{"formula": "BeSnAsP", "sg": "Cc, monoclinic", "xc": "DFT (r2SCAN)", "electron Frohlich coupling": 0.182, "electron polaron binding [meV]": 6.5, "electron polaron mass [m_e]": 0.34, "hole Frohlich coupling": 0.170, "hole polaron binding [meV]": 6.1}
{"formula": "amorphous Al₂HfO₅", "case": "Ta dopant on a Hf site (Ta(Hf)), mean over sites", "xc": "hybrid DFT (HSE06)", "remark": "this method missed its lab check; a learned potential made the glass", "vertical level above valence band (charge +1 to 0) [eV]": 5.46, "vertical level below conduction band (charge +1 to 0) [eV]": 0.27, "vertical level above valence band (charge 0 to +1) [eV]": 3.06, "vertical level below conduction band (charge 0 to +1) [eV]": 2.67, "vertical level above valence band (charge -1 to 0) [eV]": 3.59, "vertical level below conduction band (charge -1 to 0) [eV]": 2.14}
{"formula": "YIrGa₄", "sg": "Cmcm, orthorhombic", "xc": "DFT (r2SCAN)", "nearest neighbours (Ir–Ga) [Å]": 2.43, "nearest neighbours (Ga–Ga) [Å]": 2.65, "nearest neighbours (Y–Ga) [Å]": 2.89}
{"formula": "RbBaHgSb", "sg": "F4̄3m, cubic", "xc": "PET-MAD-S 1.6+D3(BJ) (machine-learned potential)", "lowest optical phonon at the zone centre (negative if imaginary) [cm⁻¹]": 42.02}
{"formula": "CrCoGe", "sg": "Pnma, orthorhombic", "xc": "DFT (r2SCAN)", "electrons per atom (filled shells, Cr 3d)": 5.0, "band centre from the valence band top (filled shells, Cr 3d) [eV]": -2.22, "electrons per atom (filled shells, Co 3d)": 8.0, "band centre from the valence band top (filled shells, Co 3d) [eV]": -2.02, "electrons per atom (filled shells, Ge 4s)": 1.4, "band centre from the valence band top (filled shells, Ge 4s) [eV]": -9.73}
{"formula": "Sn2TiGe3Se12", "sg": "P1", "xc": "MACE-MPA-0 (machine-learned potential)", "bulk modulus [GPa]": 13}
{"formula": "Mg₁₄MnBi", "sg": "P6̄m2, hexagonal", "xc": "DFT (r2SCAN)", "computed band gap with spin-orbit coupling [eV]": 0.00}
{"formula": "Rb4AcNp3O12", "sg": "Im-3m", "xc": "hybrid DFT (HSE06)", "computed band gap [eV]": 2.92}